First-principles data

Crystal & Symmetry & Case & Functional & Remark & Result \\
\hline
Na$_{3}$PtSc$_{3}$O$_{8}$ & R-3m, #166 & - & r2SCAN & - & m$_{e}$* in the ab plane 0.78 m_e; electron effective mass m$_{e}$* along the c direction 1.7 m_e \\
Ca$_{2}$Au$_{3}$Si & Pmm2, #25 & - & r2SCAN & - & interband ε$_{2}$ at 3 eV 7.2; interband ε$_{2}$ at 5 eV 5.4 \\
Ag2Ga2Te3Se & C2 & electrons & r2SCAN + spin-orbit coupling & The undoped crystal's own electrons and holes change the coefficient by 10 μV/K or more up to 10¹⁸ per cm³ at 900 K, and the second set's often at heavier doping and lower temperature too. Those values hang on the gap, and on giving electrons and holes the same relaxation time. r2SCAN usually makes a gap too narrow. HSE06 gives these bands a gap of 1.11 eV & maximum power factor divided by relaxation time at 600 K with a Seebeck coefficient magnitude of at least 100 μV/K 3.0 ×10¹⁰ W/(m K² s); maximum power factor divided by relaxation time at 900 K with a Seebeck coefficient magnitude of at least 100 μV/K 7.6 ×10¹⁰ W/(m K² s) \\
Nb$_{2}$OsH$_{2}$ & I4/mmm, #139 & - & r2SCAN & - & elastic shear modulus 84 GPa; Young's modulus 226 GPa \\
AgAmBr6 & C2/m & - & r2SCAN+rVV10 & - & in-plane conduction-band effective mass 6.6 m_e; electron DOS effective mass 8.9 m_e; N$_{C}$ (300 K) 6.6e+20 cm⁻³; splitting between the lowest CB and the next like-spin CB 0.00 eV; effective mass of holes 2.7 m_e; in-plane hole effective mass m*$_{h}$,∥ 1.9 m_e \\
Ca3Fe4Ga4 & I-43m & - & r2SCAN & - & first-neighbor distance r(Fe–Fe) 2.41 Å; shortest Fe–Ga distance 2.42 Å; shortest Ca–Ga distance 3.12 Å \\
InAl$_{2}$NP$_{2}$ & Cm, #8 & - & SevenNet-0 (machine-learned potential) & - & lowest zone-centre optic mode frequency (negative when imaginary) 80.35 cm-1 \\
Sc12Ni6Au & Im-3 & - & r2SCAN & - & magnetic moment per atom 0.2 μB per atom \\
SrS$_{2}$ & Immm, #71 & - & PBEsol & - & lowest zone-centre optic mode frequency (negative when imaginary) 114.7 cm-1 \\
AgHgVO$_{4}$ & C2, #5 & - & HSE06 & - & calculated minimum direct band gap 3.23 eV; calculated electronic band gap E$_{g}$ with SOC included 2.76 eV; calculated direct gap E$_{g}$,dir with spin-orbit coupling included 3.20 eV \\
Ca$_{7}$Mg$_{24}$NiO$_{32}$ & Fmmm, #69 & - & r2SCAN0 & - & calculated band gap 7.1 eV \\
CaZnF$_{4}$ & I4$_{1}$/amd, #141 & - & r2SCAN & - & compression modulus 73 GPa \\
ordered GeSe$_{0.5}$Te$_{0.5}$ & - & nanosheet, +3% uniaxial strain along a shortest lattice vector, other dimensions held & LDA & doubtful & ionization potential 4.6 eV \\
Sc$_{2}$S$_{2}$Te & Immm, #71 & - & PET-MAD-S 1.6 (machine-learned potential) & - & compression modulus 53 GPa \\
Ba2H2BrCl & P4mm & - & HSE06 & - & calculated minimum direct band gap 4.36 eV; calculated electronic band gap E$_{g}$ with SOC included 4.35 eV \\
K$_{7}$TaAs$_{4}$ & Pmn2$_{1}$, #31 & - & r2SCAN + spin-orbit coupling & - & energy separation of the spin-split valence bands 12 meV; coefficient α of the SOC-induced valence-band spin splitting 0.10 eV Å; spin splitting of the conduction band 13 meV; k-linear conduction-band spin-splitting coefficient 0.12 eV Å \\